Computed values

Rb2PaNp3O12 (P-1, #2), 237Np nuclear gamma resonance (NGR) spectrum by r2SCAN => mean isomer shift against NpAl2 -52 mm/s